Calculations on Li3ScTe3 (space group R-3) with a learned potential, quasi-harmonic to first order, on a structure that the potential relaxed and DFT didn't yield a mean linear thermal expansivity at 300 K calculated with a machine-learned force field (MLFF) of 17.9 ppm/°C, an average Grüneisen parameter at 300 K from a machine-learning potential of 1.20, a thermal pressure coefficient at 300 K from a machine-learning potential of 1.79 MPa/K, a linear thermal expansion coefficient along the a axis at 300 K from a machine-learning potential of 18.5 ppm/°C, a linear thermal expansion coefficient along the b axis at 300 K from a machine-learned potential of 18.5 ppm/°C and a thermal expansion coefficient along the c axis at 300 K from a machine-learned potential of 16.8 ppm/°C.
With PET-OMAD, quasi-harmonic to first order (on a structure that the potential relaxed and DFT didn't), we obtain for trigonal dihafnium nitride (space group P-3m1) a mean linear thermal expansivity at 300 K calculated with a machine-learned force field (MLFF) of 7.1 ppm/°C, a linear thermal expansivity α averaged over 300–1000 K with a machine-learned force field of 7.8 ppm/°C, an average Grüneisen parameter at 300 K from a machine-learning potential of 1.51, a linear thermal expansion coefficient along the a axis at 300 K from a machine-learning potential of 6.4 ppm/°C, a linear thermal expansion coefficient along the b axis at 300 K from a machine-learned potential of 6.4 ppm/°C and a thermal expansion coefficient along the c axis at 300 K from a machine-learned potential of 8.3 ppm/°C.
Calculations on cubic Rh2LiP (space group Fm-3m) with a learned potential, quasi-harmonic to first order, on a structure that the potential relaxed and DFT didn't yield a mean linear thermal expansivity at 300 K calculated with a machine-learned force field (MLFF) of 11.8 ppm/°C, a linear thermal expansivity α averaged over 300–1000 K with a machine-learned force field of 12.8 ppm/°C, an average Grüneisen parameter at 300 K from a machine-learning potential of 2.40, a thermal pressure coefficient at 300 K from a machine-learning potential of 7.33 MPa/K, a linear thermal expansion coefficient along the a axis at 300 K from a machine-learning potential of 11.8 ppm/°C and a linear thermal expansion coefficient along the b axis at 300 K from a machine-learned potential of 11.8 ppm/°C.
With PET-OMAD, quasi-harmonic to first order (on a structure that the potential relaxed and DFT didn't), we obtain for hexagonal Os3Nb (space group P6_3/mmc) a mean linear thermal expansivity at 300 K calculated with a machine-learned force field (MLFF) of 8.3 ppm/°C, a linear thermal expansivity α averaged over 300–1000 K with a machine-learned force field of 8.6 ppm/°C, a linear thermal expansion coefficient along the a axis at 300 K from a machine-learning potential of 5.8 ppm/°C, a linear thermal expansion coefficient along the b axis at 300 K from a machine-learned potential of 5.8 ppm/°C and a thermal expansion coefficient along the c axis at 300 K from a machine-learned potential of 13.3 ppm/°C.
With a learned potential, quasi-harmonic to first order, on a structure that the potential relaxed and DFT didn't, we obtain for rhombohedral NbLuC2 (space group R-3m) a mean linear thermal expansivity at 300 K calculated with a machine-learned force field (MLFF) of 7.6 ppm/°C, a linear thermal expansivity α averaged over 300–1000 K with a machine-learned force field of 8.7 ppm/°C, an average Grüneisen parameter at 300 K from a machine-learning potential of 2.01, a thermal pressure coefficient at 300 K from a machine-learning potential of 5.10 MPa/K, a linear thermal expansion coefficient along the a axis at 300 K from a machine-learning potential of 7.9 ppm/°C and a linear thermal expansion coefficient along the b axis at 300 K from a machine-learned potential of 7.9 ppm/°C.
Calculations on cubic Pd4BaSb12 (space group Im-3) with a learned potential, quasi-harmonic to first order, on a structure that the potential relaxed and DFT didn't yield a mean linear thermal expansivity at 300 K calculated with a machine-learned force field (MLFF) of 10.0 ppm/°C, a linear thermal expansivity α averaged over 300–1000 K with a machine-learned force field of 10.2 ppm/°C, an average Grüneisen parameter at 300 K from a machine-learning potential of 1.51, a thermal pressure coefficient at 300 K from a machine-learning potential of 2.41 MPa/K, a linear thermal expansion coefficient along the a axis at 300 K from a machine-learning potential of 10.0 ppm/°C and a linear thermal expansion coefficient along the b axis at 300 K from a machine-learned potential of 10.0 ppm/°C.
Calculations on Na2CrF4 (space group P21/c) with a learned potential, quasi-harmonic to first order, on a structure that the potential relaxed and DFT didn't yield a mean linear thermal expansivity at 300 K calculated with a machine-learned force field (MLFF) of 30.4 ppm/°C, an average Grüneisen parameter at 300 K from a machine-learning potential of 1.53 and a thermal pressure coefficient at 300 K from a machine-learning potential of 4.42 MPa/K.
With a learned potential, quasi-harmonic to first order, on a structure that the potential relaxed and DFT didn't, we obtain for orthorhombic FeMgB2 (space group Pnma) a mean linear thermal expansivity at 300 K calculated with a machine-learned force field (MLFF) of 10.2 ppm/°C, a linear thermal expansivity α averaged over 300–1000 K with a machine-learned force field of 12.3 ppm/°C, an average Grüneisen parameter at 300 K from a machine-learning potential of 1.57, a thermal pressure coefficient at 300 K from a machine-learning potential of 4.88 MPa/K, a linear thermal expansion coefficient along the a axis at 300 K from a machine-learning potential of 9.6 ppm/°C and a linear thermal expansion coefficient along the b axis at 300 K from a machine-learned potential of 13.3 ppm/°C.
Calculations on Ca2Pt2In (space group P4/mbm) with PET-OMAD, quasi-harmonic to first order (on a structure that the potential relaxed and DFT didn't) yield a mean linear thermal expansivity at 300 K calculated with a machine-learned force field (MLFF) of 13.6 ppm/°C, a linear thermal expansion coefficient along the a axis at 300 K from a machine-learning potential of 6.8 ppm/°C, a linear thermal expansion coefficient along the b axis at 300 K from a machine-learned potential of 6.8 ppm/°C and a thermal expansion coefficient along the c axis at 300 K from a machine-learned potential of 27.0 ppm/°C.
Calculations on Na2CdSnSe4 (space group P2/m) with PET-OMAD, quasi-harmonic to first order (on a structure that the potential relaxed and DFT didn't) yield a mean linear thermal expansivity at 300 K calculated with a machine-learned force field (MLFF) of 22.3 ppm/°C and an average Grüneisen parameter at 300 K from a machine-learning potential of 1.50.
With a learned potential, quasi-harmonic to first order, on a structure that the potential relaxed and DFT didn't, we obtain for cubic Rh4BaSb12 (space group Im-3) a mean linear thermal expansivity at 300 K calculated with a machine-learned force field (MLFF) of 8.4 ppm/°C, a linear thermal expansivity α averaged over 300–1000 K with a machine-learned force field of 8.7 ppm/°C, an average Grüneisen parameter at 300 K from a machine-learning potential of 1.46, a thermal pressure coefficient at 300 K from a machine-learning potential of 2.42 MPa/K, a linear thermal expansion coefficient along the a axis at 300 K from a machine-learning potential of 8.4 ppm/°C and a linear thermal expansion coefficient along the b axis at 300 K from a machine-learned potential of 8.4 ppm/°C.
Calculations on alpha-ThSi2-type lanthanum disilicide (space group I4_1/amd) with PET-MAD, quasi-harmonic to first order (on a structure that the potential relaxed and DFT didn't) yield a mean linear thermal expansivity at 300 K calculated with a machine-learned force field (MLFF) of 16.0 ppm/°C, an average Grüneisen parameter at 300 K from a machine-learning potential of 1.84, a linear thermal expansion coefficient along the a axis at 300 K from a machine-learning potential of 12.0 ppm/°C, a linear thermal expansion coefficient along the b axis at 300 K from a machine-learned potential of 12.0 ppm/°C and a thermal expansion coefficient along the c axis at 300 K from a machine-learned potential of 23.9 ppm/°C. As measured, it has a linear thermal expansion coefficient of 7.8 10⁻⁶/K (293 to 843 K).